Calculations on LiAg2PSe4 (space group I-42m) with hybrid DFT (HSE06) yield a unit cell volume of 400.5 Å³ and a number of atoms in the cell of 16.
Calculations on ScPd5Ga2 (space group No. 139) with DFT (r2SCAN) yield a unit cell volume of 241.0 Å³ and a number of formula units Z of 2.
With DFT (r2SCAN), we obtain for Pd5Al3 (space group No. 65) a unit cell volume of 229.4 Å³ and a number of formula units Z of 2.
Calculations on Ga2AlAsN2 (space group C2221) with rev-vdW-DF2 yield a unit cell volume (Z = 4) of 354.0 Å³ and a volume per atom of 14.75 Å³.
With DFT (r2SCAN), we obtain for BaLaScHfO6 (space group No. 146) a unit cell volume (hexagonal axes, 30 atoms) of 420.6 Å³.
With DFT (r2SCAN), we obtain for LaNiZn2Ga (space group Imm2) a unit cell volume (10 atoms) of 184.0 Å³.
With DFT (r2SCAN), we obtain for MgHgBi (space group No. 62) a unit cell volume (Z = 4) of 325.3 Å³ and a volume per atom of 27.11 Å³.
Calculations on Ta2Nb2AsBi3 (space group No. 5) with DFT-LDA yield a unit cell volume (Z = 2) of 331.5 Å³ and a volume per atom of 20.72 Å³.
Calculations on stannite-type Cu2CdSiTe4 with B3LYP+SOC yield a unit cell volume of 478.8 Å³ and a number of atoms in the cell of 16.
With AM05, we obtain for SnRuGe (space group No. 216) a unit cell volume (12 atoms) of 226.5 Å³.
Calculations on grattarolaite (Fe3O3(PO4)) (space group R3m) with r2SCAN+U yield a unit cell volume (hexagonal axes, Z = 3) of 383.8 Å³.
Calculations on Sn3S4Se2 (space group Cm) with PET-OMat-S+D3(BJ) (machine-learned potential) yield a unit cell volume (Z = 2) of 428.2 Å³.
With rev-vdW-DF2, we obtain for InGaAlN3 (space group P21) a unit cell volume (Z = 2) of 151.3 Å³ and a volume per atom of 12.61 Å³.
Calculations on Ti5NbC3 (space group P31m) with DFT (r2SCAN) yield a unit cell volume of 120.0 Å³ and a number of formula units Z of 1.
Calculations on zircon-type GdVO4 with r2SCAN+U yield a unit cell volume (Z = 4) of 330.2 Å³ and a volume per atom of 13.76 Å³.
Calculations on VTiRh6 (space group No. 123) with HSEsol yield a unit cell volume of 105.3 Å³ and a number of formula units Z of 1.
With hybrid DFT (HSE06), we obtain for CoWAs2 (space group P63/mmc) a unit cell volume (Z = 2) of 116.7 Å³.
Calculations on ZrTi6Sb6 (space group No. 191) with PET-MAD-S 1.6 (machine-learned potential) yield a unit cell volume (13 atoms) of 259.0 Å³.
Calculations on FeCo7 (space group No. 65) with MEAM (force field) yield a unit cell volume (16 atoms) of 179.0 Å³ and a volume per atom of 11.19 Å³.
With DFT (PBE), we obtain for WO3 (space group No. 113) a unit cell volume of 229.6 Å³ and a number of formula units Z of 4.
Calculations on Hf2ZrV2Se10 (space group C2/m) with rVV10 yield a unit cell volume of 716.2 Å³, a number of atoms in the cell of 30 and a volume per atom of 23.87 Å³.
Calculations on MgPt7Si2 (space group No. 139) with DFT (r2SCAN) yield a unit cell volume of 307.6 Å³ and a number of atoms in the cell of 20.
Calculations on 1T-MnSe2 (space group P-3m1) with r2SCAN+rVV10 yield a unit cell volume (3 atoms) of 62.62 Å³.
Calculations on WC-type MoC with DFT (r2SCAN) yield a unit cell volume (2 atoms) of 20.68 Å³.
With DFT (r2SCAN), we obtain for Sn2OFBr (space group Cmme) a unit cell volume of 409.7 Å³, a number of atoms in the cell of 20 and a volume per atom of 20.48 Å³.
Calculations on CoFe2O4 (space group No. 160) with r2SCAN+U yield a unit cell volume (hexagonal axes) of 448.6 Å³ and a number of atoms in the cell of 42.
Calculations on BaCo2P2O8 (space group No. 148) with DFT (PBE) yield a unit cell volume (hexagonal axes, Z = 3) of 486.5 Å³.
With DFT (r2SCAN), we obtain for MgNb2B6 (space group P6/mmm) a unit cell volume of 82.62 Å³, a number of formula units Z of 1 and a volume per atom of 9.180 Å³.
Calculations on Li2HfO3 (space group No. 15) with DFT (r2SCAN) yield a unit cell volume of 238.3 Å³, a number of formula units Z of 4 and a volume per atom of 9.930 Å³.
Calculations on Al2GeO5 (space group No. 58) with r2SCAN+U yield a unit cell volume (32 atoms) of 361.3 Å³.
Calculations on ZrPdPt2 (space group No. 123) with DFT (r2SCAN) yield a unit cell volume (Z = 1) of 64.88 Å³ and a volume per atom of 16.22 Å³.
Calculations on CaHfV2O8 (space group No. 119) with PET-OMAD-S (machine-learned potential) yield a unit cell volume of 295.5 Å³ and a number of atoms in the cell of 24.